crystal, symmetry, system, theory, remark, result, measured
C5H10N2O8Zn, P-1, -, r²SCAN+rVV10 shifted to the HSE06 gap, -, refractive index for 589 nm light polarised at an angle of 23° to the b-axis 1.47; refractive index at 46° from [001] at a wavelength of 589 nm 1.74; refractive index at 45° from [001] at a wavelength of 589 nm 1.77, -
Zn4TeSe3, P-43m, -, r2SCAN meta-GGA, -, "λ (r2SCAN, 0.1 holes/atom) 0.26; Allen–Dynes log-average phonon frequency (0.1 holes/atom, r2SCAN) 10.1 meV; r2SCAN superconducting transition temperature from anisotropic theory with 0.1 holes per atom 0.0 K; r2SCAN superconducting transition temperature at a doping of 0.1 holes per atom 0.0 K", -
Na7SbO6, R3, -, "HSE06, on the structure from r²SCANh, of the electrons alone, at long wavelengths", -, n (HSE06) 1.658; HSE06-calculated refractive-index anisotropy Δn 0.012, -
AuZn5, P-62m, under 10 GPa pressure, PET-OMAD-S (machine-learned potential), -, lowest optical phonon frequency at Γ (imaginary shown as negative) 101.6 cm-1, -
CmMnPO, P4/nmm, -, r2SCAN meta-GGA, -, ΔE_hull 0.0 meV per atom; cohesive energy per atom 5.40 eV per atom; mass per unit volume 8.58 g/cm3; total moment μ_tot 0.00 μB per formula unit; formation energy with SOC -2.075 eV per atom, -
CaMgIn4S8, R3m, -, r²SCAN + spin-orbit coupling, "The undoped crystal's own electrons and holes change the coefficient by 10 μV/K or more up to 10¹⁸ per cm³ at 900 K, and the second set's often at heavier doping and lower temperature too. Those values hang on the gap, and on giving electrons and holes the same relaxation time. r2SCAN usually makes a gap too narrow. HSE06 gives these bands a gap of 1.52 eV", carrier concentration n = p in the undoped material at 600 K 1.2e+15 cm^-3; carrier concentration n = p in the undoped material at 900 K 9.4e+16 cm^-3, -
wurtzite-stannite Cu2HgGeS4, -, -, r2SCAN meta-GGA, -, theoretical minimum direct band gap with spin-orbit coupling 0.34 eV, band gap = 1.6 eV (high-temperature orthorhombic)
LaPd3Ga4, P4/mmm, -, r2SCAN meta-GGA, -, optical reflectivity R at 450 nm 49 %; optical reflectivity R at 550 nm 64 %; optical reflectivity R at 633 nm 69 %; optical reflectivity R at 650 nm 71 %, -
Tm2ReB6, Pbam, -, r2SCAN meta-GGA, -, resistivity–mean free path product along the worst axis 108 ×10⁻¹⁶ Ω m², -
HfTi2, P6/mmm, -, r2SCAN meta-GGA, -, maximum spin moment within an atomic sphere 0.71 μB, -
HZO, I4_1md, "neutral Hf vacancy, 24-atom simulation cell", GW (G0W0 from HSE06), -, theoretical energy gap between occupied and unoccupied states 2.717 eV, -
Sr3Ga2P4, Pnnm, -, r²SCAN + spin-orbit coupling, -, valence-band spin-splitting energy 0.00 meV; spin-splitting parameter α of the valence band 0.00 eV Å; spin splitting Δ_CB 0.00 meV; spin-splitting coefficient α_CB 0.00 eV Å, -
Ti3Mn3SnGe2, P-62m, -, r2SCAN meta-GGA, -, net spin moment 0.87 μ_B/atom, -
zinc selenite, P2_1/c, -, r2SCAN meta-GGA, -, average Bader volume of Zn 10.2 Å^3; average Bader volume of Se 16.2 Å^3; average Bader volume of O 14.9 Å^3, -
HoP, Fm-3m, -, r2SCAN meta-GGA, -, unscreened intraband plasma energy 2.04 eV; energy of the lowest plasmon mode 11.59 eV; solar absorptance α_s (opaque) 63 %; luminous transmittance T_lum for a 10 nm thin film 42 %; interband ε_2 averaged over 800–2500 nm 7.2, -
C12H19NNiSi, P-1, -, r²SCAN+rVV10, -, splitting of the top two valence bands 0.04 eV, -
NbCoSi, Pnma, -, r²SCAN + spin-orbit coupling, "The undoped crystal's own electrons and holes change the coefficient by 10 μV/K or more up to 10²¹ per cm³ at 300 K, up to 10²¹ at 600 K and up to 10²¹ at 900 K, and the second set's often at heavier doping and lower temperature too. Those values, of which some even have their sign reversed, hang on the overlap, and on giving electrons and holes the same relaxation time", undoped Seebeck coefficient at room temperature 9 μV K⁻¹; undoped Seebeck coefficient at 600 K 3 μV K⁻¹; undoped Seebeck coefficient at 900 K -2 μV K⁻¹, -
amorphous B45N45H10 at 3.070 g/cm³, -, -, r²SCAN+rVV10, a learned potential made the glass; the glass is under strong stress, optical dielectric constant 4.84; ε_s 8.61, -
ScWN3, R3c, -, r2SCAN meta-GGA, -, theoretical min. direct gap 1.86 eV, -
NbRh3, P6_3/mmc, -, r2SCAN meta-GGA, "metallic, and in good metals electrons carry most of the heat", K/G 1.97; speed of longitudinal sound waves 6.31 km s⁻¹; shear-wave speed c_s 3.47 km s⁻¹; v_m 3.87 km s⁻¹; Debye temperature T_D 473 K; lower limit of lattice thermal conductivity 1.2 W m⁻¹ K⁻¹, -
Zn2(TeO3)F2, Pnma, -, r2SCAN meta-GGA, -, Zn 3d electron count per atom (filled states) 9.9; band center ε_3d − E_VBM of occupied Zn states -3.96 eV; Te 5s electron count per atom (filled states) 1.4; band center ε_5s − E_VBM of occupied Te states -7.72 eV; Te 5p electron count per atom (filled states) 1.9; band center ε_5p − E_VBM of occupied Te states -4.03 eV, -
Cu2ZnSiSe2S2, C2, -, r2SCAN meta-GGA, -, second-order elastic constant C44 46.8 GPa; second-order elastic constant C55 31.8 GPa; second-order elastic constant C66 47.9 GPa; second-order elastic constant C15 -13.2 GPa; second-order elastic constant C25 0.3 GPa; second-order elastic constant C35 11.0 GPa, -
CoPt4, R-3m, -, r2SCAN meta-GGA, -, heat of formation -0.06 eV per atom, -
ScZr2NbFe8, P-4m2, (210) surface, r²SCAN+rVV10, -, surface energy per unit area 2.76 J/m^2, -
gadolinium ditelluride, P4/nmm, "uniaxial [001] strain of +2%, laterally clamped", HSE06 hybrid DFT, -, spin polarization near the Fermi level 11.62 %; highest spin moment of any atom 6.896 μB, -
La3Pd2PtSn3, P-62m, -, r2SCAN meta-GGA, -, N(E_F) including spin-orbit coupling 0.24 per eV per atom, -
Ra2La2Fe4O11, Cmmm, -, HSE06 hybrid DFT, -, theoretical min. direct gap 3.61 eV; theoretical SOC-corrected band gap 3.31 eV, -
CmZnSbO, P4/nmm, -, r2SCAN meta-GGA, -, ΔE_hull 0.0 meV per atom; cohesive energy per atom 4.43 eV per atom; mass per unit volume 9.23 g/cm3; total moment μ_tot 0.00 μB per formula unit; formation energy with SOC -1.749 eV per atom, -
SnPtS4, P-4m2, -, LAK, -, electron effective mass 0.63 m_e, -
YMgZn, Pnma, -, r2SCAN meta-GGA, -, Y 4d partial density of states at the Fermi level per eV per Y atom 0.95; Zn 3d partial density of states at the Fermi level per eV per Zn atom 0.011, -
melilite-type Ba2CoGe2O7, -, -, r²SCAN+U, -, VB1–VB2 splitting in the spin channel of the VBM 0.38 eV, -
Sc4Ir3Pt, R-3m, -, r2SCAN meta-GGA, -, wavelength of the reflectance dip 470 nm; R at the reflectance dip 26 %, -